First-principles data

PBE+D3(BJ) predicts that CdHgPF [P6̄m2] has a unit-cell volume of 85.75 Å³ and a number of formula units Z of 1. MACE-MPA-0 (machine-learned potential) predicts that Nb₂W₅ intermetallic [C2/m] has a unit cell volume (14 atoms) of 232.4 Å³. HSE06 predicts that SrCu2SiSe4 [I222] has a volume of the unit cell of 380.2 Å³ and a number of atoms in the cell of 16. BEEF-vdW predicts that Mg4CuPdGe2 [P-6m2] has a cell volume (8 atoms) of 148.5 Å³ and a volume per atom of 18.56 Å³. HSE06+D3 gives Cu2GaAlTe4 [I-4] a unit-cell volume (16 atoms) of 420.3 Å³. PBEsol gives Li2MgIn [Fm-3m] a cell volume of 291.3 Å³ and a number of formula units Z of 4. AM05 predicts that TiPtAuAg [I-4m2] has a conventional cell volume (8 atoms) of 124.8 Å³. PET-OMat-S (machine-learned potential) gives Al₂PAs [R3m] a unit-cell volume (hexagonal axes) of 532.0 Å³ and a number of atoms in the cell of 24. PET-MAD-S 1.6+D3(BJ) (machine-learned potential) predicts that HfTiBr8 [P2] has a cell volume of 308.6 Å³ and a number of formula units Z of 1. HSE06 gives GaAl₃AsSb₃ [P3m1] a volume of the conventional unit cell (8 atoms) of 222.0 Å³. r2SCAN gives RbIn₂ClBr₂ [I4/mmm] a unit cell volume (Z = 2) of 437.2 Å³. PBEsol predicts that Mn2O3 [Cmcm] has a unit cell volume (40 atoms) of 425.9 Å³.